DFT results

Zr3GeO8 (I-42m) by PET-OMat-S+D3(BJ) (machine-learned potential) -> unit-cell volume (24 atoms) 265.0 Å³
InPN2 (P3m1) by PBEsol -> unit-cell volume 57.60 Å³, number of formula units Z 1
Ni2HTeO6 (P1) by r2SCAN -> unit-cell volume 102.3 Å³, number of formula units Z 1
t-LaNbO4 by r2SCAN+SOC -> unit-cell volume 339.7 Å³, number of atoms in the cell 24
Cs2PbClI3 (Immm) by rSCAN -> unit-cell volume (Z = 2) 700.0 Å³
Sc2CrCo3 (R-3m) by r2SCAN -> unit-cell volume (hexagonal axes) 240.9 Å³, number of atoms in the cell 18
Ag10Zn2AsP (I4/mmm) by r2SCAN -> unit-cell volume (28 atoms) 500.7 Å³
Ca6S5Se (C2/m) by r2SCAN+D3(BJ)-ATM -> unit-cell volume 557.7 Å³, number of atoms in the cell 24, volume per atom 23.24 Å³
In2Zr2Se3S3 (Pm) by r2SCAN -> unit-cell volume 246.6 Å³, number of formula units Z 1
ZrTa3Si2Ge2Te4 (Fmm2) by rVV10 -> unit-cell volume 1089 Å³, number of atoms in the cell 48, volume per atom 22.68 Å³
ScIrAs (P-62m) by r2SCAN -> unit-cell volume 147.7 Å³, number of atoms in the cell 9
Al2PAs (Pm) by PET-MAD-S 1.6 (machine-learned potential) -> unit-cell volume 260.3 Å³, number of formula units Z 3